First-principles data

Calculations on Pd4Cu5Sb (P-1, triclinic) with r2SCAN yield a mean Bader charge (Pd) of -0.34 e, a mean Bader charge (Cu) of 0.17 e and a mean Bader charge (Sb) of 0.52 e. Calculations on SrAgGa2Sn (Imm2, orthorhombic) with r2SCAN yield a mean Bader charge (Sr) of 1.39 e, a mean Bader charge (Ag) of -0.47 e, a mean Bader charge (Ga) of -0.19 e and a mean Bader charge (Sn) of -0.54 e.